Computed values

[r2SCAN+U] RuV₂O₅ (ruthenium vanadium oxide) (P1̄, #2): cell volume (Z = 4) = 323.5 Å³